Computed values

compound & symmetry & method & calculated SOC-corrected band gap [eV] \\
\hline
intermetallic Sr$_{2}$MgAu & R3m & r2SCAN & 0.00 \\